{"compound": "hafnium cobalt germanide (Hf₆Co₁₆Ge₇)", "space_group": "#225", "method": "r2SCAN", "field gradient Vzz (Hf) [×10²¹ V/m²]": 7.17, "field gradient's asymmetry (Hf)": 0.00, "quadrupole coupling size (Hf) [MHz]": 584, "highest NQR line (Hf) [MHz]": 125}
{"compound": "Li4Mn3V(PO4)4", "space_group": "Pm", "method": "r2SCAN+U", "field gradient Vzz (V) [×10²¹ V/m²]": 1.08, "field gradient's asymmetry (V)": 0.76, "quadrupole coupling size (V) [MHz]": 1.36, "highest NQR line (V) [MHz]": 0.274}
{"compound": "CaFeF5", "space_group": "C2/c", "method": "r2SCAN+U", "field gradient Vzz (Ca) [×10²¹ V/m²]": -2.41, "field gradient's asymmetry (Ca)": 0.58, "quadrupole coupling size (Ca) [MHz]": 2.38, "highest NQR line (Ca) [MHz]": 0.492, "field gradient Vzz (Fe) [×10²¹ V/m²]": 5.97, "field gradient's asymmetry (Fe)": 0.97}
{"compound": "VBr4F6", "space_group": "P21/c", "method": "r2SCAN+rVV10", "field gradient Vzz (V) [×10²¹ V/m²]": -3.20, "field gradient's asymmetry (V)": 0.41, "quadrupole coupling size (V) [MHz]": 4.02, "highest NQR line (V) [MHz]": 0.847}
{"compound": "strontium lanthanum copper oxide (Sr₃LaCu₄O₈)", "space_group": "#26", "method": "r2SCAN+U", "field gradient Vzz (La) [×10²¹ V/m²]": 15.1, "field gradient's asymmetry (La)": 0.38, "quadrupole coupling size (La) [MHz]": 75.3, "highest NQR line (La) [MHz]": 15.9}
{"compound": "Pt2Zn", "space_group": "P2/m", "method": "r2SCAN", "field gradient Vzz (Zn) [×10²¹ V/m²]": -2.12, "field gradient's asymmetry (Zn)": 0.71, "quadrupole coupling size (Zn) [MHz]": 6.25, "highest NQR line (Zn) [MHz]": 1.73}
{"compound": "cobalt manganese sulfide (CoMn₂S₄)", "space_group": "#227", "method": "r2SCAN", "field gradient Vzz (Co) [×10²¹ V/m²]": 0.00, "field gradient Vzz (Mn) [×10²¹ V/m²]": 0.19, "field gradient's asymmetry (Mn)": 0.00, "quadrupole coupling size (Mn) [MHz]": 1.52, "highest NQR line (Mn) [MHz]": 0.455, "field gradient Vzz (S) [×10²¹ V/m²]": 0.23}
{"compound": "CaYPdCu", "space_group": "Amm2", "method": "r2SCAN", "field gradient Vzz (Ca) [×10²¹ V/m²]": 0.59, "field gradient's asymmetry (Ca)": 0.58, "quadrupole coupling size (Ca) [MHz]": 0.578, "highest NQR line (Ca) [MHz]": 0.120, "field gradient Vzz (Y) [×10²¹ V/m²]": -4.35, "field gradient's asymmetry (Y)": 0.91}
{"compound": "AuAsTe", "space_group": "#29", "method": "r2SCAN+rVV10", "field gradient Vzz (As) [×10²¹ V/m²]": 15.0, "field gradient's asymmetry (As)": 0.61, "quadrupole coupling size (As) [MHz]": 113, "highest NQR line (As) [MHz]": 59.9, "field gradient Vzz (Te) [×10²¹ V/m²]": -27.4, "field gradient's asymmetry (Te)": 0.64}
{"compound": "Sr₂CuO₂(CO₃)", "space_group": "#87", "method": "r2SCAN", "field gradient Vzz (Cu) [×10²¹ V/m²]": -5.65, "field gradient's asymmetry (Cu)": 0.02, "quadrupole coupling size (Cu) [MHz]": 30.1, "highest NQR line (Cu) [MHz]": 15.0, "field gradient Vzz (C) [×10²¹ V/m²]": 3.26, "field gradient's asymmetry (C)": 0.01}
{"compound": "Mg₄PtAg intermetallic", "space_group": "#12", "method": "r2SCAN", "field gradient Vzz (Ag) [×10²¹ V/m²]": -1.30, "field gradient's asymmetry (Ag)": 0.48}
{"compound": "cesium scandium oxide (Cs₃ScO₃)", "space_group": "#14", "method": "r2SCAN+rVV10", "field gradient Vzz (Sc) [×10²¹ V/m²]": 6.32, "field gradient's asymmetry (Sc)": 0.21, "quadrupole coupling size (Sc) [MHz]": 33.6, "highest NQR line (Sc) [MHz]": 7.17}
{"compound": "barium silver tin germanide (BaAg₂SnGe)", "space_group": "#107", "method": "r2SCAN", "field gradient Vzz (Sn) [×10²¹ V/m²]": 6.47, "field gradient's asymmetry (Sn)": 0.00, "field gradient Vzz (Ge) [×10²¹ V/m²]": 6.50, "field gradient's asymmetry (Ge)": 0.00, "quadrupole coupling size (Ge) [MHz]": 30.8, "highest NQR line (Ge) [MHz]": 5.14}
{"compound": "silver ruthenium fluoride (Ag₂RuF₆)", "space_group": "#128", "method": "r2SCAN", "field gradient Vzz (Ag) [×10²¹ V/m²]": 9.23, "field gradient's asymmetry (Ag)": 0.47, "field gradient Vzz (Ru) [×10²¹ V/m²]": 18.6, "field gradient's asymmetry (Ru)": 0.00, "quadrupole coupling size (Ru) [MHz]": 207, "highest NQR line (Ru) [MHz]": 62.0}
{"compound": "Fr₄CrPo₄", "space_group": "#121", "method": "r2SCAN+rVV10", "field gradient Vzz (Po) [×10²¹ V/m²]": 48.6, "field gradient's asymmetry (Po)": 0.01}
{"compound": "iron niobium telluride (FeNb₄Te₄)", "space_group": "#55", "method": "r2SCAN+rVV10", "field gradient Vzz (Fe) [×10²¹ V/m²]": 4.37, "field gradient's asymmetry (Fe)": 0.10}